Calculated properties

Calculations on orthorhombic Nb<sub>2</sub>CoPt<sub>5</sub> (Amm2, no. 38) with r²SCAN yield a D(E<sub>F</sub>) of 0.38 per eV per atom.
Calculations on a-Hf<sub>0.71</sub>Zr<sub>0.11</sub>Lu<sub>0.1</sub>Al<sub>0.08</sub>O<sub>1.91</sub> with r2SCAN+rVV10 (remark: a learned potential made the glass) yield a mass density of 8.48 g/cm³.
With r²SCAN, we obtain for AlPO<sub>4</sub> tridymite (P6<sub>3</sub>mc, no. 186) a ρ of 1.93 g/cm³. When AlPO4 (berlinite, P3121) is measured, the density is 2.62 g/cm³ (298 K).
Calculations on rhombohedral Ca<sub>3</sub>ScRhO<sub>6</sub> (R-3c, no. 167) with r²SCAN yield an energy above hull (E<sub>hull</sub>) of 0.0 meV per atom, a cohesive energy of the solid of 5.85 eV/atom and a ρ of 4.54 g/cm³.
Calculations on antisite germanium on the bismuth sublattice in BGO (Bi<sub>4</sub>Ge<sub>3</sub>O<sub>12</sub>) with DD-RSH-CAM (remark: further charges may be stable) yield a charge-state transition level (1+/1-) referenced to the VBM of 3.16 eV and a charge-state transition level (1+/1-) under the CBM of 2.93 eV.
With r²SCAN, we obtain for Sr2Cu4As3P (P-4m2) a real part of the relative permittivity at 633 nm of 2.2 and an imaginary dielectric function ε<sub>2</sub>(633 nm) of 4.0.
Calculations on monolayer PdSe2 on Mo(100) with r2SCAN+rVV10 (remark: the sheet didn't stay whole) yield a W<sub>ad</sub> (unrelaxed) of 5.27 J/m2, an interlayer spacing at the contact of 1.59 Å, a WF of the contact of 3.89 eV and a change in vacuum level upon adsorption of the 2D material of 1.18 eV.
With r2SCAN+rVV10 shifted to the HSE06 gap, we obtain for trigonal CuI (P3m1, no. 156) a RI (long-wavelength limit) of 2.32, a high-frequency dielectric constant of 5.40, a refractive index at 589 nm of 2.43, a birefringence in the long-wavelength limit of 0.072, a birefringence at 589 nm of 0.084 and an Abbe number V<sub>d</sub> of 16. Experiment gives CuI (F-43m) a refractive index of 2.321 (at 632.8 nm). Experiment gives CuI (zincblende, F-43m) an electronic permittivity of 5.5.